Simulation summary

| compound | symmetry | functional | result |
|---|---|---|---|
| HfSn3S8 | No. 3 | GGA-PBEsol | conventional cell volume (12 atoms) 263.2 Å³; volume per atom 21.93 Å³ |
| In4PbGe3Te4 | No. 6 | r²SCAN+D3(BJ) | volume of the unit cell 393.8 Å³; number of formula units Z 1; volume per atom 32.82 Å³ |